First-principles data

| compound | space group | functional | result |
|---|---|---|---|
| HfTaNb4 | C2/m, #12 | r²SCAN | Hf 5d orbital occupancy per atom 3.0; band center ε_5d − EF of occupied Hf states -1.59 eV; Ta 5d orbital occupancy per atom 3.9; band center ε_5d − EF of occupied Ta states -1.65 eV; Nb 4d orbital occupancy per atom 4.3; band center ε_4d − EF of occupied Nb states -1.63 eV |
| Sr2Ni3Zn2 | C2/m, #12 | r²SCAN | Ni 3d orbital occupancy per atom 9.1; band center ε_3d − EF of occupied Ni states -1.65 eV; Zn 3d orbital occupancy per atom 10; band center ε_3d − EF of occupied Zn states -7.40 eV |
| Nb2GaB | P6_3/mmc, #194 | r²SCAN | Nb 4d orbital occupancy per atom 4.1; band center ε_4d − EF of occupied Nb states -2.50 eV; Ga 4s orbital occupancy per atom 1.2; band center ε_4s − EF of occupied Ga states -5.98 eV; Ga 4p orbital occupancy per atom 2.1; band center ε_4p − EF of occupied Ga states -2.43 eV |
| Cu2Au5 | C2/c, #15 | r²SCAN | Cu 3d orbital occupancy per atom 9.8; band center ε_3d − EF of occupied Cu states -2.36 eV; Au 5d orbital occupancy per atom 9.8; band center ε_5d − EF of occupied Au states -4.49 eV |
| Ca3B2N4 | Pnnm | r²SCAN | B 2p orbital occupancy per atom 1.5; barycentre of the filled part of the B 2p band referenced to the valence band edge Ev -3.17 eV; N 2p orbital occupancy per atom 4.5; barycentre of the filled part of the N 2p band referenced to the valence band edge Ev -2.38 eV |
| Hf2CuZn3 | Pmm2 | r²SCAN | Hf 5d orbital occupancy per atom 3.6; band center ε_5d − EF of occupied Hf states -2.10 eV; Cu 3d orbital occupancy per atom 9.7; band center ε_3d − EF of occupied Cu states -3.38 eV; Zn 3d orbital occupancy per atom 9.9; band center ε_3d − EF of occupied Zn states -7.33 eV |
| CsNaCoBr4 | P21/m | r2SCAN+U+rVV10 | Cs 5p orbital occupancy per atom 6.0; barycentre of the filled part of the Cs 5p band referenced to the valence band edge Ev -6.81 eV; Co 3d orbital occupancy per atom 7.3; barycentre of the filled part of the Co 3d band referenced to the valence band edge Ev -3.02 eV; Br 4p orbital occupancy per atom 5.6; barycentre of the filled part of the Br 4p band referenced to the valence band edge Ev -1.34 eV |
| MgMnGe2O6 | P21/c | r2SCAN+U | Mn 3d orbital occupancy per atom 5.2; barycentre of the filled part of the Mn 3d band referenced to the valence band edge Ev -2.17 eV; Ge 4s orbital occupancy per atom 0.5; barycentre of the filled part of the Ge 4s band referenced to the valence band edge Ev -8.92 eV; Ge 4p orbital occupancy per atom 1.0; barycentre of the filled part of the Ge 4p band referenced to the valence band edge Ev -5.80 eV |
| MoS2 | P-6m2, #187 | r2SCAN+rVV10 | Mo 4d orbital occupancy per atom 5.1; barycentre of the filled part of the Mo 4d band referenced to the valence band edge Ev -3.63 eV; S 3p orbital occupancy per atom 4.3; barycentre of the filled part of the S 3p band referenced to the valence band edge Ev -3.86 eV |
| WS8Cl6 | P-1 | r2SCAN+rVV10 | W 5d orbital occupancy per atom 4.2; S 3p orbital occupancy per atom 4.1; Cl 3p orbital occupancy per atom 5.2; barycentre of the filled part of the Cl 3p band referenced to the valence band edge Ev -3.16 eV |
| SrTe3S6 | Cmc2_1, #36 | r2SCAN+rVV10 | Te 5s orbital occupancy per atom 1.9; barycentre of the filled part of the Te 5s band referenced to the valence band edge Ev -11.70 eV; Te 5p orbital occupancy per atom 3.3; S 3p orbital occupancy per atom 4.7; barycentre of the filled part of the S 3p band referenced to the valence band edge Ev -3.09 eV |
| Ac2AuO2 | I4/mmm, #139 | r²SCAN | Au 5d orbital occupancy per atom 9.7; band center ε_5d − EF of occupied Au states -4.44 eV; Ac 6d orbital occupancy per atom 1.3; band center ε_6d − EF of occupied Ac states -4.32 eV; Ac 5f orbital occupancy per atom 0.4; band center ε_5f − EF of occupied Ac states -4.07 eV |
| C11H9AuCl3N | P-1, #2 | r2SCAN+rVV10 | N 2p orbital occupancy per atom 3.5; barycentre of the filled part of the N 2p band referenced to the valence band edge Ev -5.69 eV; H 1s orbital occupancy per atom 0.7; barycentre of the filled part of the H 1s band referenced to the valence band edge Ev -5.42 eV; Au 5d orbital occupancy per atom 9.0; barycentre of the filled part of the Au 5d band referenced to the valence band edge Ev -4.12 eV |
| Pd3SnSb2 | P2_1/m, #11 | r²SCAN | Pd 4d orbital occupancy per atom 9.3; band center ε_4d − EF of occupied Pd states -3.41 eV; Sn 5s orbital occupancy per atom 1.5; band center ε_5s − EF of occupied Sn states -7.26 eV; Sn 5p orbital occupancy per atom 2.4; band center ε_5p − EF of occupied Sn states -3.35 eV |
| NiGaRhO4 | P4_122, #91 | r2SCAN+U | Rh 4d orbital occupancy per atom 7.3; barycentre of the filled part of the Rh 4d band referenced to the valence band edge Ev -2.35 eV; O 2p orbital occupancy per atom 5.0; barycentre of the filled part of the O 2p band referenced to the valence band edge Ev -4.54 eV |
| Zr3CoNiRhAl3 | P-6 | r²SCAN | Rh 4d orbital occupancy per atom 8.3; band center ε_4d − EF of occupied Rh states -3.01 eV; Al 3p orbital occupancy per atom 2.4; band center ε_3p − EF of occupied Al states -2.88 eV |
| Au2GeSb | Pmmn, #59 | r²SCAN | Au 5d orbital occupancy per atom 9.6; band center ε_5d − EF of occupied Au states -5.15 eV; Ge 4s orbital occupancy per atom 1.8; band center ε_4s − EF of occupied Ge states -8.25 eV; Ge 4p orbital occupancy per atom 2.7; band center ε_4p − EF of occupied Ge states -3.62 eV |
| CsRb2Cu2Cl6 | C2/m, #12 | r2SCAN+U+rVV10 | Cs 5p orbital occupancy per atom 6.0; band center ε_5p − EF of occupied Cs states -7.26 eV; Rb 4p orbital occupancy per atom 6.0; band center ε_4p − EF of occupied Rb states -10.04 eV; Cu 3d orbital occupancy per atom 9.6; band center ε_3d − EF of occupied Cu states -2.66 eV |
| SrPtSb | I4_1md, #109 | r2SCAN+rVV10 | Pt 5d orbital occupancy per atom 9.3; band center ε_5d − EF of occupied Pt states -3.03 eV; Sb 5s orbital occupancy per atom 1.7; band center ε_5s − EF of occupied Sb states -9.70 eV; Sb 5p orbital occupancy per atom 4.0; band center ε_5p − EF of occupied Sb states -2.91 eV |
| InSn2Bi | Pmmn, #59 | r2SCAN+rVV10 | In 5s orbital occupancy per atom 1.3; band center ε_5s − EF of occupied In states -4.98 eV; In 5p orbital occupancy per atom 1.8; Sn 5s orbital occupancy per atom 1.6; band center ε_5s − EF of occupied Sn states -6.85 eV; Sn 5p orbital occupancy per atom 2.4 |
| Y2NiGa12 | P4/nbm, #125 | r²SCAN | Y 4d orbital occupancy per atom 2.1; band center ε_4d − EF of occupied Y states -2.79 eV; Ni 3d orbital occupancy per atom 8.9; band center ε_3d − EF of occupied Ni states -2.46 eV; Ga 4s orbital occupancy per atom 1.0; band center ε_4s − EF of occupied Ga states -6.85 eV |
| BaAuGa2Ge | I-4m2, #119 | r²SCAN | Ba 5p orbital occupancy per atom 5.9; band center ε_5p − EF of occupied Ba states -13.55 eV; Au 5d orbital occupancy per atom 9.6; band center ε_5d − EF of occupied Au states -4.71 eV; Ga 4s orbital occupancy per atom 1.3; band center ε_4s − EF of occupied Ga states -6.39 eV |
| SrTi4(AsO4)6 | R-3, #148 | r²SCAN | O 2p orbital occupancy per atom 4.9; barycentre of the filled part of the O 2p band referenced to the valence band edge Ev -2.12 eV |
| LaScPt2Ga2 | P-3m1, #164 | r²SCAN | La 5d orbital occupancy per atom 2.0; band center ε_5d − EF of occupied La states -2.48 eV; La 4f orbital occupancy per atom 0.2; band center ε_4f − EF of occupied La states -1.69 eV; Sc 3d orbital occupancy per atom 1.8; band center ε_3d − EF of occupied Sc states -2.43 eV |
| La3Au4Si4 | Immm, #71 | r²SCAN | La 5d orbital occupancy per atom 2.3; band center ε_5d − EF of occupied La states -2.87 eV; La 4f orbital occupancy per atom 0.2; band center ε_4f − EF of occupied La states -2.20 eV; Au 5d orbital occupancy per atom 9.5; band center ε_5d − EF of occupied Au states -5.12 eV |
| V2MnFe | Fm-3m | r²SCAN | V 3d orbital occupancy per atom 3.9; band center ε_3d − EF of occupied V states -2.13 eV; Mn 3d orbital occupancy per atom 5.8; band center ε_3d − EF of occupied Mn states -2.68 eV; Fe 3d orbital occupancy per atom 6.7; band center ε_3d − EF of occupied Fe states -3.25 eV |
| LaTh3Bi4 | Cmmm, #65 | r2SCAN+rVV10 | Bi 6s orbital occupancy per atom 1.5; band center ε_6s − EF of occupied Bi states -11.27 eV; Bi 6p orbital occupancy per atom 3.6; band center ε_6p − EF of occupied Bi states -2.88 eV |
| CuNiMnSe3 | P2_1/m, #11 | r2SCAN+rVV10 | Cu 3d orbital occupancy per atom 9.6; band center ε_3d − EF of occupied Cu states -2.80 eV; Ni 3d orbital occupancy per atom 8.7; band center ε_3d − EF of occupied Ni states -2.31 eV; Mn 3d orbital occupancy per atom 5.5; band center ε_3d − EF of occupied Mn states -3.12 eV |
| Y6Mg5Ag | Cmmm | r²SCAN | Y 4d orbital occupancy per atom 2.4; band center ε_4d − EF of occupied Y states -1.19 eV; Ag 4d orbital occupancy per atom 9.7; band center ε_4d − EF of occupied Ag states -4.92 eV |
| BaZn2GaP | I4mm, #107 | r²SCAN | Ga 4p orbital occupancy per atom 3.2; band center ε_4p − EF of occupied Ga states -2.96 eV; P 3p orbital occupancy per atom 4.5; band center ε_3p − EF of occupied P states -3.36 eV |
| Ni9SbAs2 | P4/mmm | r²SCAN | Ni 3d orbital occupancy per atom 8.9; band center ε_3d − EF of occupied Ni states -2.15 eV; Sb 5s orbital occupancy per atom 1.6; band center ε_5s − EF of occupied Sb states -11.14 eV; Sb 5p orbital occupancy per atom 3.5; band center ε_5p − EF of occupied Sb states -5.54 eV |
| Hf3Rh2C2 | I4/mmm, #139 | r²SCAN | Hf 5d orbital occupancy per atom 2.8; band center ε_5d − EF of occupied Hf states -3.28 eV; Rh 4d orbital occupancy per atom 8.2; band center ε_4d − EF of occupied Rh states -3.04 eV; C 2p orbital occupancy per atom 3.3; band center ε_2p − EF of occupied C states -3.31 eV |